Computed values

r2SCAN with spin–orbit coupling predicts that MnPt2Sn4 intermetallic (R-3m, #166) has an orbital magnetic moment of platinum with spins along c of 0.009 μ_B and an orbital moment of Pt for a-axis magnetisation of 0.013 μ_B. r2SCAN gives calcium americium nitride (Ca4AmN5) (I4/m, #87) an E_form of -1.0 eV atom⁻¹. r2SCAN gives HoCuPb intermetallic (P63mc, #186) a DOS at EF of 0.12 per eV per atom. PET-OMat-S (machine-learned potential) gives Hf3Ta5V4 (I4mm) a mean atomic volume of 18 Å³ per atom.